Simulation summary

Sn5S7 (P-3m1), +1.6% biaxial strain in the (0001) plane
functional: rev-vdW-DF2
remark: doubtful
ΔE vs. the undeformed cell: 3.021 meV atom⁻¹

ZnInGaTe₄ (I4̄)
functional: r2SCAN+rVV10
elastic modulus c16: 0.8 GPa

zinc-blende MgSe (F-43m)
functional: LDA
V/N: 25 Å³ per atom

Rb₂Sn₂O₃ (R3̄m)
functional: HSE06 + SOC
a-axis Seebeck coefficient α_a (undoped, T = 900 K): 233 uV/K
undoped thermopower at 900 K with ∇T along c: 243 uV/K

C₂₁H₁₄BrClN₂ (P1̄)
functional: r2SCAN+rVV10
principal component of the electric field gradient at the bromine site: 73.8 ×10²¹ V/m²
asymmetry parameter of the electric field gradient at Br: 0.10
magnitude of e²qQ/h at the Br site: 551 MHz
highest zero-field quadrupole resonance frequency of the Br nuclei: 276 MHz
principal component of the electric field gradient at the chlorine site: 34.6 ×10²¹ V/m²
asymmetry parameter of the electric field gradient at Cl: 0.12

Sr₂BiIn₃O₈ (R3m)
functional: r²SCAN
bulk modulus B: 98 GPa

La2Cu5PdAl (Cm)
functional: PET-OMat-S (machine-learned potential)
remark: doubtful: the cell and its end members may not have kept one structure
formation energy referenced to the P3̄m1 phases of La₂Pd₆Al and La₂Cu₆Al: 5.815 meV atom⁻¹

LiSr₂(CN₂)Br₃ (Fd3̄m), O substitutional on N (O_N), Δμ at the growth limit of lowest defect ΔH_f
functional: r2SCAN with HSE06 band edges
remark: further charges may be stable
defect formation energy ΔH_D,q (q = +1, E_F = E_V): -1.16 eV
defect formation energy ΔH_D,q (q = 0, E_F = E_V): 2.65 eV
defect formation energy ΔH_D,q (q = -1, E_F = E_V): 6.31 eV

YCuSe2 (C2/m), Zr on Y's site
functional: HSE06
transition level ε(+/0) measured from the VBM: 1.27 eV
transition level ε(+/0) measured down from the CBM: 0.70 eV
transition level ε(0/-) measured from the VBM: 1.89 eV
transition level ε(0/-) measured down from the CBM: 0.07 eV

Fe₂MnPd (Fm3̄m), at 10 GPa
functional: HSE06
net magnetic moment μ: 2.6 μB/atom

Cd₂OS (P3m1), N substitutional on O (N_O), N doping level: 25%
functional: r²SCAN
calculated E_gap (HOMO-LUMO): 0.000 eV

non-crystalline Ge₂₇Se₂₆Si₂₄Te₂₃
functional: r2SCAN+rVV10
remark: a learned potential made the glass; its conductivities tend to be high
Cahill-Pohl minimum thermal conductivity at 300 K: 0.36 W m⁻¹ K⁻¹
high-temperature k_min from the Cahill model: 0.37 W m⁻¹ K⁻¹
longitudinal sound velocity: 2.97 km s⁻¹
shear-wave velocity V_S: 1.66 km s⁻¹

ZrS2 (C2/m)
functional: LDA
calculated E_g^dir: 0.838 eV

TmNiGa₂ (Cmcm), (021)-oriented surface, top layer Tm, then Ga
functional: r²SCAN
work function: 3.7 eV

YPd₆Cu (P4/mmm)
functional: r²SCAN
Pd–Cu nearest-neighbor distance: 2.71 Å
nearest-neighbour Pd–Pd distance: 2.71 Å
Y–Pd nearest-neighbor distance: 2.83 Å

Cu2TeBr6 (R-3)
functional: LDA
remark: doubtful: it includes the strain energy of another functional's geometry
formation energy: -0.5 eV atom⁻¹